Simulation summary

Within DFT-r2SCAN, YZrCo4 in F-43m, #216 is found to have a color coordinate L* of 82, a CIELAB a* of -1, a CIE 1976 b* coordinate of -1 and a CIELAB chroma C* of 1.
NbW4CN4 in P3m1, #156 was studied in MACE-MPA-0 (machine-learned potential), where its formation energy from the elements equals -0.32 eV/atom.
ilmenite-type zinc metatitanate(10-17) surface (terminated by O over Zn, O and Ti2O2) was studied in DFT-r2SCAN, where its surface energy per unit area equals 0.85 J m-2.
Within DFT-HSE06, Bi2InS4Cl(001) surface in C2/m, #12 (terminated by a half-occupied layer of Cl over S, from the bulk band edges) is found to have a surface electron affinity (EA) of 5.09 eV.